DFT results

Calculations on Ce4Si3S12 (R3c) with r²SCAN yield a closest Si–S contact distance of 2.11 Å and a closest Ce–S contact distance of 2.87 Å. Calculations on Sr2NbMoO6 (Fm-3m) with r2SCAN+U yield a closest Nb–O contact distance of 1.97 Å, a closest Mo–O contact distance of 2.07 Å and a closest Sr–O contact distance of 2.86 Å. Calculations on Mg5RhPt6 (Immm) with r²SCAN yield a closest Mg–Pt contact distance of 2.68 Å and a closest Mg–Rh contact distance of 2.76 Å. Calculations on C13H11NO5 (P-1) with r2SCAN+rVV10 yield a closest H–O contact distance of 1.01 Å, a closest H–N contact distance of 1.04 Å, a closest C–H contact distance of 1.08 Å, a closest C–O contact distance of 1.22 Å, a NN C–C separation of 1.33 Å and a closest C–N contact distance of 1.33 Å. Calculations on V4Mo4Cr (I4/mmm) with r²SCAN yield a closest V–Cr contact distance of 2.60 Å and a closest V–Mo contact distance of 2.61 Å. Calculations on Cs2TlInF6 (Fm-3m) with r²SCAN yield a closest In–F contact distance of 2.08 Å, a closest Tl–F contact distance of 2.65 Å and a closest Cs–F contact distance of 3.36 Å. Calculations on Cs2LaCeS4 (P2/m) with r2SCAN+rVV10 yield a closest Ce–S contact distance of 2.89 Å, a closest La–S contact distance of 2.91 Å and a closest Cs–S contact distance of 3.51 Å. Calculations on Sr4In2N (I41/amd) with r²SCAN yield a closest Sr–N contact distance of 2.52 Å and a NN In–In separation of 3.33 Å.